First-principles data

Crystal, Symmetry, Case, Method, Remark, Result
Pu₂AgLi₃Se₆, C2/m, -, r2SCAN meta-GGA, -, energy of formation -1.36 eV/atom
NpH₃CPO₅, P1̄, -, r2SCAN+rVV10, -, net moment 0.00 μB/atom
GaIrTiMg, F4̄3m, -, DFT (PBEsol), -, energy of formation -0.58 eV/atom
AgVS₂O₈, R3̄, -, r2SCAN+U, has imaginary modes, most imaginary phonon frequency -21 cm-1; highest phonon frequency 1259 cm-1
UHg₂Cs₂Te₄, P2/m, -, r2SCAN+rVV10, -, nearest neighbours (Hg–Hg) 2.72 Å; nearest neighbours (Hg–Te) 2.94 Å; nearest neighbours (U–Te) 3.00 Å; nearest neighbours (Cs–Te) 3.63 Å
V2Pt9Au, P4/mmm, -, r2SCAN meta-GGA, -, "sizes of spin moments (with spin-orbit coupling, V) 1.36 μB"
schoenite (K₂Mg(SO₄)₂·6H₂O), -, -, r2SCAN meta-GGA, -, elastic constant (C44) 10.2 GPa; elastic constant (C55) 16.2 GPa; elastic constant (C66) 9.4 GPa; elastic constant (C15) -3.6 GPa; elastic constant (C25) 0.6 GPa; elastic constant (C35) -0.2 GPa
InGeSb, R3̄m, -, DFT (PBEsol), without LO-TO splitting, top optical phonon 219 cm-1
HfCoNa₂F₈, Cmmm, -, r2SCAN+U, -, net moment 0.25 μB/atom
La3Cu2In3, P-62m, -, r2SCAN meta-GGA, -, states at the Fermi level per eV per atom of its element (La 5d) 0.79; states at the Fermi level per eV per atom of its element (La 4f) 0.077; states at the Fermi level per eV per atom of its element (Cu 3d) 0.077; states at the Fermi level per eV per atom of its element (In 5s) 0.026; states at the Fermi level per eV per atom of its element (In 5p) 0.43
Y3IrTe2, Immm, -, HSE06 hybrid DFT, -, theoretical band gap 0.00 eV
Ga₇Cu₈BiO₁₆, C2/m, -, r2SCANh, -, volume 11.5 Å³/atom
single-layer phosphorene/Al (110) interface, -, -, r2SCAN+rVV10, -, unrelaxed work of separation 0.940 J/m²; spacing 2.49 Å; work function of the contact 4.15 eV
Ca₂Ba₃Si₂N₆, C2/c, "carbon at the nitrogen position, site 8f at 0.21 0.09 0.45", r2SCAN with HSE06 band edges, -, zero phonon line (electron capture at charge 0) 1.33 eV; relaxation energy (electron capture at charge 0) 0.49 eV; mean phonon energy (electron capture at charge 0) 67 meV; lower bound on the Huang Rhys factor (electron capture at charge 0) 7.3; classical barrier to nonradiative capture (electron capture at charge 0) 0.35 eV; emission peak if radiative (electron capture at charge 0) 0.83 eV
Ba₂SBr₂, R3̄m, -, rev-vdW-DF2, -, hole mass (harmonic mean over directions) 1.112 m_e; shear modulus (Hill average) 8.78 GPa; Young's modulus (Hill average) 22.68 GPa; elastic constant C11 41.71 GPa; elastic constant C12 13.94 GPa
I4₁/amd TiO₂ (101)/P4̄m2 AlInAs₂ (100) [zincblende (110)], -, -, r2SCAN+rVV10, -, work of separation 0.52 J/m²; shortest distance across 1.78 Å; interface dipole 0.43 eV
MgCd2Te3, Cmc21, -, sX-LDA, -, theoretical smallest direct gap 1.682 eV
NiCrP, P6̄2m, -, r2SCAN meta-GGA, -, site moments (Cr) 2.88 μB
Mn₃FeCr₂P₆O₂₄, P1, -, r2SCAN+U, -, electron density of states mass 3.0 m_e; effective density of conduction states at 300 K 1.3e+20 per cm³; distance to the next conduction band of its spin 0.14 eV; hole mass 7.9 m_e; hole density of states mass 6.6 m_e; effective density of valence states at 300 K 4.3e+20 per cm³
Er₂LaRb₃Te₆, C2/m, -, r2SCAN+rVV10, -, hole mass (along a) 0.43 m_e; hole mass (along b) 0.44 m_e; hole mass (normal to the ab plane) 2.8 m_e
gold(I) cyanide, R3m, -, G0W0+BSE, -, binding energy of the lowest direct exciton 0.864 eV; energy of the lowest bright exciton 4.848 eV; refractive index at 589 nm with excitons 2.012
C3H4EuN4O3, P21/c, -, r2SCAN+rVV10, -, theoretical band gap 0.63 eV
ZnFe₄Ta, F4̄3m, -, HISS, -, theoretical band gap 0.00 eV
In₃MgSr₂, Fmmm, -, r2SCAN meta-GGA, -, volume 30.3 Å³/atom
Cd3Zn3SeTe5, P3m1, +1% uniaxial strain along [0001], DFT (PBEsol), -, "energy relative to the unstrained cell 0.668 meV/atom; uniaxial stress, positive in tension 0.717 GPa"
Sc6Ge2BiSe3, C2/m, -, r2SCAN meta-GGA, -, field gradient Vzz (Ge) -0.83 ×10²¹ V/m²; field gradient's asymmetry (Ge) 0.32; quadrupole coupling size (Ge) 3.93 MHz; highest NQR line (Ge) 0.650 MHz; field gradient Vzz (Bi) 3.08 ×10²¹ V/m²; field gradient's asymmetry (Bi) 0.79
ZnSrAsH, P3m1, -, DFT (PBEsol), -, hole mass (harmonic mean over directions) 0.320 m_e; shear modulus (Hill average) 40.28 GPa; Young's modulus (Hill average) 97.61 GPa; elastic constant C11 139.7 GPa; elastic constant C12 42.46 GPa
ThAg2P2, P-3m1, at 300 K, r2SCAN meta-GGA, -, cubic forces at classical thermal displacements percent of harmonic 20; four phonon percent of heat carrying phonons scattering 33; tunnelling percent of conductivity 3
NaBaHgBi, F-43m, -, DFT (PBEsol), -, lowest optical phonon at the zone centre (negative if imaginary) 45.01 cm⁻¹; birefringence (extraordinary less ordinary index) 0.000
SnFeZnF₆, C2, -, r2SCAN+U, -, magnetisation 0.36 T
Ga/InGaP₂ (110) Schottky contact, -, -, r2SCAN with HSE06 band edges, this method failed a lab check: a barrier's change between two contacts on one III–V crystal; this method failed a lab check: a barrier's change between two nitrides or other such compounds on Si or Ge, electron barrier 0.977 eV; hole barrier 0.756 eV
WSnCaO₆, P3̄1c, -, HSE06 hybrid DFT, -, theoretical least direct gap 4.23 eV; theoretical band gap with spin-orbit coupling 4.10 eV; theoretical least direct gap with spin-orbit coupling 4.19 eV